First-principles data

Q: What does rVV10 give for a sheet of W2S3Te [Cm] (1 layer)?
A: The cleavage energy Ecl is 0.47 J/m^2.

Task: estimate the rVV10 result for a sheet of monoclinic MgV₂O₂F₈ [#12] (3 monolayers).
Answer: cleavage energy Ecl 0.18 J/m^2